CsSrGaF6 (cesium strontium gallium fluoride) (P312) by r²SCAN -> hull distance 67 meV/atom, cohesive energy Ec 4.54 eV per atom, mass density 3.58 g cm⁻³